Computed values

At the r²SCAN shifted to the HSE06 gap level, FrO4PtRb2 (space group No. 71) shows a refractive index along the a axis at 589 nm of 1.89, a RI at 589 nm (along b) of 2.73 and a refractive index along the c axis at 589 nm of 2.50.
At the r²SCAN shifted to the HSE06 gap level, ClGdO4W (space group No. 12) shows a RI at 589 nm (along b) of 1.86, a refractive index along the c axis at 589 nm of 1.95 and a RI (589 nm, ⊥ bc plane) of 1.96.
According to r²SCAN+rVV10 shifted to the HSE06 gap, CrCu2Se4 (space group No. 111) has an ordinary-ray index of refraction at a wavelength of 589 nm of 4.15 and a refractive index along the c axis at 589 nm of 2.42.
According to r²SCAN shifted to the HSE06 gap, Cs2K4O5Zn2 (space group No. 12) has a n(589 nm) at 39° from c of 1.76, a RI at 589 nm (along b) of 1.84 and a n (λ = 589 nm, E at 39° to a) of 1.84.
According to r²SCAN shifted to the HSE06 gap, Ca2HfS4 (space group No. 65) has a refractive index along the a axis at 589 nm of 2.31, a RI at 589 nm (along b) of 2.39 and a refractive index along the c axis at 589 nm of 2.54.
At the r²SCAN+U shifted to the HSE06 gap level, Cl10Cs3SU2 (space group No. 139) shows an ordinary-ray index of refraction at a wavelength of 589 nm of 1.81 and a refractive index along the c axis at 589 nm of 1.50.
At the r²SCAN shifted to the HSE06 gap level, Ca2MgPuO6 (space group P21/c) shows a n(589 nm) at 20° from c of 2.07, a RI at 589 nm (along b) of 2.12 and a n (λ = 589 nm, E at 55° to a) of 2.13.
According to r²SCAN+U+rVV10 shifted to the HSE06 gap, MgV6O5F19 (space group P1) has a n(589 nm) at 32° from c of 1.83, a n (λ = 589 nm, E at 37° to a) of 1.86 and a principal refractive index at 589 nm (16° from b) of 2.03.
According to r²SCAN shifted to the HSE06 gap, Li2O25U4W4 (space group No. 15) has a n(589 nm) at 14° from c of 2.10, a n (λ = 589 nm, E at 23° to a) of 2.13 and a RI at 589 nm (along b) of 2.17.
According to r²SCAN shifted to the HSE06 gap, As2CuO6 (space group No. 15) has a n(589 nm) at 5° from c of 1.76, a RI at 589 nm (along b) of 1.83 and a refractive index at 589 nm for light polarized almost perpendicular to the bc plane of 1.84.
According to r²SCAN+rVV10 shifted to the HSE06 gap, C22H18O8Zn (space group C2) has a refractive index along the c axis at 589 nm of 1.81, a RI (589 nm, ⊥ bc plane) of 1.95 and a RI at 589 nm (along b) of 2.01.
At the r²SCAN+rVV10 shifted to the HSE06 gap level, Na3HBrCl (space group P21/m) shows a n(589 nm) at 29° from c of 1.58, a RI at 589 nm (along b) of 1.58 and a n (λ = 589 nm, E at 22° to a) of 1.60.
At the r²SCAN+rVV10 shifted to the HSE06 gap level, CdNpS4Tl2 (space group No. 10) shows a refractive index at 589 nm for light polarized almost perpendicular to the bc plane of 3.01, a RI at 589 nm (along b) of 3.09 and a n(589 nm) at 10° from c of 3.19.
At the r²SCAN+rVV10 shifted to the HSE06 gap level, Sn2Te3 (space group No. 62) shows a refractive index along the a axis at 589 nm of 5.31, a RI at 589 nm (along b) of 4.98 and a refractive index along the c axis at 589 nm of 4.99.
At the r²SCAN+rVV10 shifted to the HSE06 gap level, CuFrPaS3 (space group No. 63) shows a refractive index along the a axis at 589 nm of 2.49, a RI at 589 nm (along b) of 2.20 and a refractive index along the c axis at 589 nm of 2.51.
At the r²SCAN+rVV10 shifted to the HSE06 gap level, C13H13NOS (space group No. 7) shows a RI at 589 nm (close to the ab-plane normal) of 1.70, a RI at 589 nm (along b) of 1.81 and a n (λ = 589 nm, E at 6° to a) of 2.10.
At the r²SCAN+rVV10 shifted to the HSE06 gap level, RbNaSr2Br6 (space group R3) shows an ordinary-ray index of refraction at a wavelength of 589 nm of 1.70 and a refractive index along the c axis at 589 nm of 1.69.
At the r²SCAN+rVV10 shifted to the HSE06 gap level, Ga2I3 (space group No. 14) shows a n(589 nm) at 46° from c of 2.50, a n (λ = 589 nm, E at 13° to a) of 2.54 and a RI at 589 nm (along b) of 2.57.
According to r²SCAN shifted to the HSE06 gap, Ge2K2Mg2O7 (space group No. 162) has an ordinary-ray index of refraction at a wavelength of 589 nm of 1.75 and a refractive index along the c axis at 589 nm of 1.72.
At the r²SCAN+rVV10 shifted to the HSE06 gap level, CuGd2KSe4 (space group No. 63) shows a refractive index along the a axis at 589 nm of 2.81, a RI at 589 nm (along b) of 2.74 and a refractive index along the c axis at 589 nm of 2.86.
At the r²SCAN+U+rVV10 shifted to the HSE06 gap level, Mn3NiO8 (space group No. 166) shows an ordinary-ray index of refraction at a wavelength of 589 nm of 2.99 and a refractive index along the c axis at 589 nm of 2.33.
According to r²SCAN shifted to the HSE06 gap, GaN3OSr4 (space group No. 61) has a refractive index along the a axis at 589 nm of 2.33, a RI at 589 nm (along b) of 2.44 and a refractive index along the c axis at 589 nm of 2.37.
According to r²SCAN+U+rVV10 shifted to the HSE06 gap, BrCl4GaMn (space group No. 12) has a RI at 589 nm (along b) of 1.73, a n (λ = 589 nm, E at 16° to a) of 1.79 and a n(589 nm) at 11° from c of 1.83.
At the r²SCAN+rVV10 shifted to the HSE06 gap level, Np2Rb3Se6Tl (space group No. 12) shows a n(589 nm) at 32° from c of 2.40, a RI at 589 nm (along b) of 2.49 and a n (λ = 589 nm, E at 48° to a) of 2.65.